| formula | symmetry | case | theory | remark | result | experiment |
|---|---|---|---|---|---|---|
| CoNbTe2 | Cmce | nanosheet, 1 monolayer | HISS | - | calculated band gap 0.0 eV | - |
| Ga4Fe3 | C2/m | - | r²SCAN | - | ρ 7.73 g/cm^3; energy relative to the most stable decomposition products -1 meV atom⁻¹; E_coh 3.73 eV/atom; D(E_F) 0.35 per eV per atom | density = 7.58 g/cm³ (Ga4Fe3 type, monoclinic, direct density measurement) |
| ScAlSi | Cmcm | - | r²SCAN | - | avg. Bader charge (Sc) 1.48 e; avg. Bader charge (Al) 1.01 e; avg. Bader charge (Si) -2.50 e | - |
| Sr2Ag12In5 | R-3m | - | r²SCAN | - | L* (CIELAB colour) 90; CIELAB a* (+ red, − green) 0.00; colour coordinate b* 10; CIE 1976 a,b chroma 10 | - |
| indium arsenide (100)/molybdenum trioxide (100) stack | - | - | r2SCAN+rVV10 | - | W_sep 0.32 J/m2; minimum distance across the interface d_min 2.39 Å; interfacial dipole energy -1.85 eV | - |
| ScIn2Te4 | Imma | - | SOGGA | doubtful: it includes the strain energy of another functional's geometry | E_form -0.5 eV/atom | - |
| silver(111)/strontium metasilicate (10-1) stack | - | - | r2SCAN+rVV10 | - | minimum distance across the interface d_min 2.20 Å; interfacial dipole energy 0.523 eV | - |
| Ag2TeS3 | Cc | (010) surface, ending in S over Ag and S | r²SCAN | - | S surface-atom displacement along the outward normal, referenced to the slab center -0.37 Å | - |
| La4SbPTe2 | P2/m | - | r2SCAN+rVV10 | - | La 5d PDOS per atom integrated over occupied states 2.1; La 4f PDOS per atom integrated over occupied states 0.2; occupied La 4f band center relative to the Fermi level -2.14 eV; Sb 5s PDOS per atom integrated over occupied states 1.4; occupied Sb 5s band center relative to the Fermi level -9.24 eV; Sb 5p PDOS per atom integrated over occupied states 3.7 | - |
| MnHf6Sb2 | P-62m | - | r2SCAN + SOC | - | Mn orbital magnetic moment (spin quantization axis along [210]) -0.049 μB | - |
| glassy Nb2O5-doped TiO2 (11.1 mol% Nb2O5) | - | - | r2SCAN+rVV10 | a learned potential made the glass | mass density 4.11 g/cm^3 | - |
| CrCu2S4 | I-42m | - | r2SCAN + SOC | The undoped crystal's own electrons and holes change the coefficient by 10 μV/K or more up to 10¹⁹ per cm³ at 600 K and up to 10²⁰ at 900 K, and the second set's often at heavier doping and lower temperature too. Those values hang on the gap, and on giving electrons and holes the same relaxation time. r2SCAN usually makes a gap too narrow. HSE06 gives these bands a gap of 1.15 eV | undoped Seebeck coefficient at 300 K 335 uV/K; undoped Seebeck coefficient at 600 K 229 uV/K; undoped Seebeck coefficient at 900 K 188 uV/K | - |
| C9H3DyO6 | P4322 | - | r2SCAN+rVV10 | - | E_form -1.0 eV/atom | - |
| Ti2CrAg2S6 | C2/m | - | r2SCAN + SOC | - | orbital moment μ_L of Cr for b-axis magnetisation -0.020 μB; orbital moment μ_L of Ti for b-axis magnetisation -0.008 μB; μ_orb of Cr (spins ∥ [1 0 0.47]) -0.022 μB; μ_orb of Ti (spins ∥ [1 0 0.47]) -0.006 μB | - |
| AuCo2V2 | P4/mbm | - | r²SCAN | - | main component V_zz of the EFG tensor at V 3.42 ×10²¹ V/m²; EFG asymmetry (V) 0.58; unsigned quadrupole coupling constant (QCC) of V 4.29 MHz; V NQR frequency ν_NQR (highest line) 0.888 MHz; main component V_zz of the EFG tensor at Co 2.68 ×10²¹ V/m²; EFG asymmetry (Co) 0.02 | - |
| Al3RhTi2 | P63/mmc | - | r2SCAN + SOC | - | Ti orbital moment for magnetization along the c axis -0.009 μB; Rh orbital moment for magnetization along the c axis 0.001 μB | - |